Simulation summary

Crystal	Symmetry	System	Method	Remark	Seebeck coefficient at 900 K and a carrier concentration of 1e+18 cm⁻³ [μV K⁻¹]	Seebeck coefficient at 900 K and a carrier concentration of 1e+19 cm⁻³ [μV K⁻¹]	Seebeck coefficient at 900 K and a carrier concentration of 1e+20 cm⁻³ [μV K⁻¹]	Seebeck coefficient at 900 K and a carrier concentration of 1e+21 cm⁻³ [μV K⁻¹]
SrZrF6	Cmme	electrons	r2SCAN + spin-orbit coupling	The electrons are so heavy that they may hop rather than move in bands, which the calculation assumes	-836	-637	-439	-239